1. (NO)(SO2)(BF4) (space group P-1, no. 2): rev-vdW-DF2 unit cell volume (Z = 2) 310.4 Å³
2. MoAu (space group Pmmn, no. 59): GGA-PBEsol unit cell volume (Z = 2) 64.70 Å³